Simulation summary

crystal & space group & method & result \\
\hline
ReFe2Si7 & Cmcm & GGA-PBE & conventional cell volume (40 atoms) 535.2 Å³ \\
Zr2CoPtCu2Sn2 & P-4m2 & HISS & conventional cell volume 130.2 Å³; number of formula units Z 1 \\
RbLi2P & Pmmn & LAK & conventional cell volume (Z = 2) 184.6 Å³ \\
Sn2SSe & P4/mmm & r²SCAN & conventional cell volume (4 atoms) 103.2 Å³; volume per atom 25.79 Å³ \\